Calculated properties

Formula  Symmetry  Theory  Result
PbSn$_{2}$ZnTe$_{4}$  P4mm, No. 99  PBEsol  near-Fermi-level density of states (DOS, window half-width ≈ 0.2 eV) 0.233 states/eV per atom
AgAl  Amm2, No. 38  MGGAC  near-Fermi-level density of states (DOS, window half-width ≈ 0.2 eV) 0.217 states/eV per atom
Ti4RhPd  P4/mmm  mBEEF  near-Fermi-level density of states (DOS, window half-width ≈ 0.2 eV) 0.596 states/eV per atom
MnNiCu$_{2}$  I$\bar{4}$m2, No. 119  r2SCAN  near-Fermi-level density of states (DOS, window half-width ≈ 0.2 eV) 0.364 states/eV per atom; average v$_{F}$ 6.378 10⁵ m/s; spin polarization around the Fermi energy -13.50 %; maximum local spin moment 3.815 μ_B